First-principles data

Compound  Symmetry  Functional  Result  lab value
water (H$_2$O)  C222$_1$  r2SCAN+rVV10 shifted to the HSE06 gap  refractive index extrapolated to infinite wavelength 1.40; ε$_{inf}$ 1.97; real refractive index (589 nm) 1.41; long-wavelength birefringence 0.039; birefringence at 589 nm 0.041; Abbe number 83  H2O (ice, P63/mmc): refractive index 1.31 (optical), electronic permittivity 1.72 (optical value), size of the birefringence 0.0014 (at 486 nm, 270 K)
K$_5$AgI$_4$  I4/mmm  r2SCAN+rVV10  in-plane (ab) electron effective mass 0.40 m₀  -